Simulation summary

Q: What does r2SCAN give for MgZrRh2 (#123)?
A: The mean Mg Bader volume is 5.2 Å3, the mean Zr Bader volume is 12.9 Å3 and the mean Rh Bader volume is 23.1 Å3.

Task: estimate the r2SCAN result for Au substituting for Ir (next to 10 Ir and 2 Ti) in TiIr7 (Fm-3m) (1 in 28).
Answer: DOS within ~0.4 eV of E_F 0.700 states/eV per atom

Q: What does HSE06 with spin–orbit coupling give for BaCaMgBi2 (#36)?
A: The undoped electrical conductivity over relaxation time along the a axis at 300 K is 0.11 ×10¹⁸ per Ω m s, the undoped electrical conductivity over relaxation time along the a axis at 600 K is 0.92 ×10¹⁸ per Ω m s, the undoped electrical conductivity over relaxation time along the a axis at 900 K is 2.5 ×10¹⁸ per Ω m s, the σ_bb/τ at zero doping and T = 600 K is 0.36 ×10¹⁸ per Ω m s and the σ_bb/τ at zero doping and T = 900 K is 0.92 ×10¹⁸ per Ω m s.

Task: estimate the HSEsol result for NaSr2Al(CN2)4 (#50).
Answer: E_form -0.66 eV atom⁻¹

Task: estimate the r2SCAN result for Fe3AuAl4 (#123).
Answer: ω_p 3.65 eV, root-mean-square Fermi velocity 3.12 ×10⁵ m/s, ρ_0 × λ 15.9 ×10⁻¹⁶ Ω m², min. plasma freq. 2.76 eV, maximum Drude plasma frequency 4.02 eV and product of resistivity and electron mean free path along the most favourable axis 13.7 ×10⁻¹⁶ Ω m²

Q: What does HSE06 with spin–orbit coupling give for conduction-band electrons in Zn2GaPN4 (#82)?
A: The S at carrier concentration 1e+18 cm⁻³ and T = 300 K is -345 uV/K, the S at carrier concentration 1e+19 cm⁻³ and T = 300 K is -161 uV/K and the S at carrier concentration 1e+20 cm⁻³ and T = 300 K is -45 uV/K.

Task: estimate the r2SCAN result for GaGe2Si4As (#160).
Answer: atomic volume 21.4 Å3/atom

Q: What does PBEsol give for TaZnGaMg (#119)?
A: The atomic volume is 16.1 Å3/atom.

Q: What does r2SCAN give for HfTa2Ir9 (#123)?
A: The ε_2 at 3 eV excluding the intraband (Drude) term is 33 and the ε_2 at 5 eV excluding the intraband (Drude) term is 14.

Q: What does r²SCAN+rVV10 give for Im-3m Ir3Ge7(100)/Fm-3m MgO(100) (remark: this method failed a lab check: work of separation)?
A: The work of separation is 0.72 J m⁻².

Task: estimate the r²SCAN+rVV10 result for CuSnSb2 (#122).
Answer: DOS(E_F) 0.53 per eV per atom

Q: What does PBEsol give for Ti4N3SO (Cm) (+0.8% biaxial strain in the (001) plane)?
A: The DOS within ~0.2 eV of E_F is 0.406 states/eV per atom, the strain energy E_s is 1.786 meV per atom and the half-trace of the in-plane stress tensor (compression negative) is 3.256 GPa.